First-principles data

CaPdTeO6 (P-31c), electrons
functional: r2SCAN + SOC
remark: The electrons are so heavy that they may hop rather than move in bands, which the calculation assumes
maximum power factor per unit relaxation time (PF/τ) at 300 K: 20 ×10¹⁰ W/(m K² s)
maximum power factor per unit relaxation time (PF/τ) at 600 K: 24 ×10¹⁰ W/(m K² s)
maximum power factor per unit relaxation time (PF/τ) at 900 K: 24 ×10¹⁰ W/(m K² s)

Mg4ZrN4 (P-1), electrons
functional: HSE06 + SOC
maximum power factor per unit relaxation time (PF/τ) at 300 K: 2.6 ×10¹⁰ W/(m K² s)
maximum power factor per unit relaxation time (PF/τ) at 600 K: 7.1 ×10¹⁰ W/(m K² s)
maximum power factor per unit relaxation time (PF/τ) at 900 K: 13 ×10¹⁰ W/(m K² s)

Zr2NiAs2 (P63/mmc), electrons
functional: r2SCAN + SOC
remark: The undoped crystal's own electrons and holes change the coefficient by 10 μV/K or more up to 10²¹ per cm³ at 300 K, up to 10²¹ at 600 K and up to 10²¹ at 900 K, and the second set's often at heavier doping and lower temperature too. Those values hang on the overlap, and on giving electrons and holes the same relaxation time. r2SCAN can close a real gap. HSE06 gives these bands no gap
maximum power factor per unit relaxation time (PF/τ) at 600 K: 21 ×10¹⁰ W/(m K² s)
maximum power factor per unit relaxation time (PF/τ) at 900 K: 33 ×10¹⁰ W/(m K² s)

orthorhombic TaCoGe (Pnma, orthorhombic), electrons
functional: r2SCAN + SOC
remark: The undoped crystal's own electrons and holes change the coefficient by 10 μV/K or more up to 10²¹ per cm³ at 300 K, up to 10²¹ at 600 K and up to 10²¹ at 900 K, and the second set's often at heavier doping and lower temperature too. Those values, of which some even have their sign reversed, hang on the overlap, and on giving electrons and holes the same relaxation time. HSE06 gives these bands no gap
maximum power factor per unit relaxation time (PF/τ) at 300 K: 3.2 ×10¹⁰ W/(m K² s)
maximum power factor per unit relaxation time (PF/τ) at 600 K: 5.1 ×10¹⁰ W/(m K² s)
maximum power factor per unit relaxation time (PF/τ) at 900 K: 4.6 ×10¹⁰ W/(m K² s)

zircon-type scandium vanadate, electrons
functional: r2SCAN + SOC
maximum power factor per unit relaxation time (PF/τ) at 300 K: 4.4 ×10¹⁰ W/(m K² s)
maximum power factor per unit relaxation time (PF/τ) at 600 K: 12 ×10¹⁰ W/(m K² s)
maximum power factor per unit relaxation time (PF/τ) at 900 K: 20 ×10¹⁰ W/(m K² s)

cubic ordered Ga0.25Al0.75N (P-43m, cubic), holes
functional: r2SCAN + SOC
maximum power factor per unit relaxation time (PF/τ) at 300 K: 43 ×10¹⁰ W/(m K² s)
maximum power factor per unit relaxation time (PF/τ) at 600 K: 92 ×10¹⁰ W/(m K² s)
maximum power factor per unit relaxation time (PF/τ) at 900 K: 130 ×10¹⁰ W/(m K² s)

PdGeS3 (C2/m), electrons
functional: HSE06 + SOC
maximum power factor per unit relaxation time (PF/τ) at 300 K: 8.7 ×10¹⁰ W/(m K² s)
maximum power factor per unit relaxation time (PF/τ) at 600 K: 29 ×10¹⁰ W/(m K² s)
maximum power factor per unit relaxation time (PF/τ) at 900 K: 50 ×10¹⁰ W/(m K² s)

C14H16N2O8Zn (P-1), holes
functional: r2SCAN + SOC
maximum power factor per unit relaxation time (PF/τ) at 300 K: 20 ×10¹⁰ W/(m K² s)
maximum power factor per unit relaxation time (PF/τ) at 600 K: 35 ×10¹⁰ W/(m K² s)
maximum power factor per unit relaxation time (PF/τ) at 900 K: 38 ×10¹⁰ W/(m K² s)

orthorhombic CaYCuSe3 (Cmcm, orthorhombic), electrons
functional: r2SCAN + SOC
maximum power factor per unit relaxation time (PF/τ) at 300 K: 4.9 ×10¹⁰ W/(m K² s)
maximum power factor per unit relaxation time (PF/τ) at 600 K: 13 ×10¹⁰ W/(m K² s)
maximum power factor per unit relaxation time (PF/τ) at 900 K: 24 ×10¹⁰ W/(m K² s)

SrAl2S4 (Fddd), holes
functional: r2SCAN + SOC
maximum power factor per unit relaxation time (PF/τ) at 300 K: 12 ×10¹⁰ W/(m K² s)
maximum power factor per unit relaxation time (PF/τ) at 600 K: 17 ×10¹⁰ W/(m K² s)
maximum power factor per unit relaxation time (PF/τ) at 900 K: 17 ×10¹⁰ W/(m K² s)

tetragonal ScTiTaO6 (P42nm, tetragonal), electrons
functional: HSE06 + SOC
maximum power factor per unit relaxation time (PF/τ) at 300 K: 15 ×10¹⁰ W/(m K² s)
maximum power factor per unit relaxation time (PF/τ) at 600 K: 29 ×10¹⁰ W/(m K² s)
maximum power factor per unit relaxation time (PF/τ) at 900 K: 35 ×10¹⁰ W/(m K² s)

cubic Cs2PdI6 (Fm-3m, cubic), holes
functional: r2SCAN + SOC
remark: The undoped crystal's own electrons and holes change the coefficient by 10 μV/K or more up to 10²⁰ per cm³ at 300 K, up to 10²⁰ at 600 K and up to 10²¹ at 900 K, and the second set's often at heavier doping and lower temperature too. Those values, of which some even have their sign reversed, hang on the gap, and on giving electrons and holes the same relaxation time. r2SCAN usually makes a gap too narrow. HSE06 gives these bands a gap of 0.40 eV
maximum PF/τ at 300 K with a Seebeck coefficient of at least 100 μV/K in magnitude: 16 ×10¹⁰ W/(m K² s)

tetragonal AgZn2GaTe4 (I-42m, tetragonal), electrons
functional: HSE06 + SOC
maximum PF/τ at 300 K with a Seebeck coefficient of at least 100 μV/K in magnitude: 1.3 ×10¹⁰ W/(m K² s)
maximum PF/τ at 600 K with a Seebeck coefficient of at least 100 μV/K in magnitude: 3.6 ×10¹⁰ W/(m K² s)

ScAlSe3 (Ama2), electrons
functional: r2SCAN + SOC
maximum power factor per unit relaxation time (PF/τ) at 300 K: 14 ×10¹⁰ W/(m K² s)
maximum power factor per unit relaxation time (PF/τ) at 600 K: 34 ×10¹⁰ W/(m K² s)
maximum power factor per unit relaxation time (PF/τ) at 900 K: 44 ×10¹⁰ W/(m K² s)

orthorhombic ordered Hg0.25Zn0.75Se (Pmn21, orthorhombic), electrons
functional: r2SCAN + SOC
maximum power factor per unit relaxation time (PF/τ) at 300 K: 1.2 ×10¹⁰ W/(m K² s)
maximum power factor per unit relaxation time (PF/τ) at 600 K: 3.4 ×10¹⁰ W/(m K² s)
maximum power factor per unit relaxation time (PF/τ) at 900 K: 6.1 ×10¹⁰ W/(m K² s)

Ba2TiS4 (Pnma), electrons
functional: HSE06 + SOC
maximum power factor per unit relaxation time (PF/τ) at 600 K: 8.2 ×10¹⁰ W/(m K² s)

tetragonal Ho2Be2SiO7 (P-421m, tetragonal), electrons
functional: r2SCAN + SOC
maximum power factor per unit relaxation time (PF/τ) at 300 K: 3.1 ×10¹⁰ W/(m K² s)
maximum power factor per unit relaxation time (PF/τ) at 600 K: 8.0 ×10¹⁰ W/(m K² s)
maximum power factor per unit relaxation time (PF/τ) at 900 K: 13 ×10¹⁰ W/(m K² s)

hexagonal Sr4Nb2O9 (P63/m, hexagonal), holes
functional: r2SCAN + SOC
remark: The holes are so heavy that they may hop rather than move in bands, which the calculation assumes
maximum power factor per unit relaxation time (PF/τ) at 300 K: 12 ×10¹⁰ W/(m K² s)
maximum power factor per unit relaxation time (PF/τ) at 600 K: 11 ×10¹⁰ W/(m K² s)
maximum power factor per unit relaxation time (PF/τ) at 900 K: 11 ×10¹⁰ W/(m K² s)

tr6-calcium disilicide, electrons
functional: r2SCAN + SOC
remark: The undoped crystal's own electrons and holes change the coefficient by 10 μV/K or more up to 10²¹ per cm³ at 300 K, up to 10²¹ at 600 K and up to 10²¹ at 900 K, and the second set's often at heavier doping and lower temperature too. Those values hang on the overlap, and on giving electrons and holes the same relaxation time. r2SCAN can close a real gap. HSE06 gives these bands no gap
maximum power factor per unit relaxation time (PF/τ) at 600 K: 5.8 ×10¹⁰ W/(m K² s)

NaCl-type rubidium bromide, holes
functional: r2SCAN + SOC
maximum power factor per unit relaxation time (PF/τ) at 300 K: 14 ×10¹⁰ W/(m K² s)
maximum power factor per unit relaxation time (PF/τ) at 600 K: 30 ×10¹⁰ W/(m K² s)
maximum power factor per unit relaxation time (PF/τ) at 900 K: 32 ×10¹⁰ W/(m K² s)

beta-quartz-type aluminum phosphate, electrons
functional: HSE06 + SOC
maximum power factor per unit relaxation time (PF/τ) at 300 K: 3.0 ×10¹⁰ W/(m K² s)
maximum power factor per unit relaxation time (PF/τ) at 900 K: 17 ×10¹⁰ W/(m K² s)

tetragonal CdBe4Te5 (I-4m2, tetragonal), holes
functional: HSE06 + SOC
maximum power factor per unit relaxation time (PF/τ) at 300 K: 5.3 ×10¹⁰ W/(m K² s)
maximum power factor per unit relaxation time (PF/τ) at 600 K: 14 ×10¹⁰ W/(m K² s)
maximum power factor per unit relaxation time (PF/τ) at 900 K: 26 ×10¹⁰ W/(m K² s)

monoclinic BaSn2O3 (C2/c, monoclinic), holes
functional: HSE06 + SOC
maximum power factor per unit relaxation time (PF/τ) at 300 K: 9.4 ×10¹⁰ W/(m K² s)
maximum power factor per unit relaxation time (PF/τ) at 600 K: 21 ×10¹⁰ W/(m K² s)
maximum power factor per unit relaxation time (PF/τ) at 900 K: 34 ×10¹⁰ W/(m K² s)

half-Heusler VRuSb (F-43m), holes
functional: r2SCAN + SOC
remark: The undoped crystal's own electrons and holes change the coefficient by 10 μV/K or more up to 10¹⁹ per cm³ at 600 K and up to 10²⁰ at 900 K, and the second set's often at heavier doping and lower temperature too. Those values, of which some even have their sign reversed, hang on the gap, and on giving electrons and holes the same relaxation time. HSE06 gives these bands a gap of 1.05 eV
maximum power factor per unit relaxation time (PF/τ) at 300 K: 28 ×10¹⁰ W/(m K² s)
maximum power factor per unit relaxation time (PF/τ) at 600 K: 80 ×10¹⁰ W/(m K² s)
maximum power factor per unit relaxation time (PF/τ) at 900 K: 130 ×10¹⁰ W/(m K² s)